Simulation summary

## beta-aluminum trihydride, at a temperature of 600 K
r2SCAN results
lattice contribution to the thermal conductivity: 12 W/(m K)
isotopically pure lattice thermal conductivity: 12 W/(m K)
lattice thermal conductivity at a grain size of 100 nm: 8.5 W/(m K)
thermal diffusivity of the lattice: 4.9 mm²/s
heat capacity at constant volume (Cv): 2.42 MJ/(m³ K)
heat-capacity-weighted anharmonic linewidth (% of frequency): 3.5

## AlRhF6 (R-3), at 600 K
r2SCAN results
phonon thermal conductivity along the a axis: 7.8 W/(m K)
lattice thermal conductivity along the b axis: 7.8 W/(m K)
κ_lat (c axis): 11 W/(m K)

## KAlAs2O7 (P-1, No. 2), at a temperature of 600 K
r2SCAN results
phonon thermal conductivity along the a axis: 1.4 W/(m K)
lattice thermal conductivity along the b axis: 1.6 W/(m K)
κ_lat (c axis): 1.4 W/(m K)

## LiCaGaN2 (P21/c, No. 14), at a temperature of 300 K
r2SCAN results
phonon thermal conductivity along the a axis: 7.8 W/(m K)
lattice thermal conductivity along the b axis: 7.2 W/(m K)
κ_lat (c axis): 9.4 W/(m K)

## Cu3TaTeSe3 (R3m, No. 160), at a temperature of 300 K
r2SCAN results
lattice contribution to the thermal conductivity: 4.4 W/(m K)
isotopically pure lattice thermal conductivity: 4.5 W/(m K)
lattice thermal conductivity at a grain size of 100 nm: 2.3 W/(m K)
thermal diffusivity of the lattice: 2.7 mm²/s
heat capacity at constant volume (Cv): 1.67 MJ/(m³ K)
heat-capacity-weighted anharmonic linewidth (% of frequency): 1.6

## Y2Ti4O11 (C2/c, No. 15), at a temperature of 600 K
r2SCAN results
lattice contribution to the thermal conductivity: 1.8 W/(m K)
isotopically pure lattice thermal conductivity: 1.8 W/(m K)
lattice thermal conductivity at a grain size of 100 nm: 1.7 W/(m K)
thermal diffusivity of the lattice: 0.55 mm²/s
heat capacity at constant volume (Cv): 3.27 MJ/(m³ K)
heat-capacity-weighted anharmonic linewidth (% of frequency): 7.1

## MgInCr4Se8 (F-43m, No. 216), at a temperature of 600 K
r2SCAN results
remark: metallic, and in good metals electrons carry most of the heat; the lattice part leaves out scattering by electrons, so may be too high
lattice contribution to the thermal conductivity: 3.0 W/(m K)
isotopically pure lattice thermal conductivity: 3.1 W/(m K)
lattice thermal conductivity at a grain size of 100 nm: 2.0 W/(m K)
thermal diffusivity of the lattice: 1.7 mm²/s
heat capacity at constant volume (Cv): 1.80 MJ/(m³ K)
heat-capacity-weighted anharmonic linewidth (% of frequency): 2.6

## Sr2CaMgSe4 (P2/m, No. 10), at a temperature of 300 K
r²SCAN+rVV10 results
phonon thermal conductivity along the a axis: 3.1 W/(m K)
lattice thermal conductivity along the b axis: 2.9 W/(m K)
κ_lat (c axis): 2.8 W/(m K)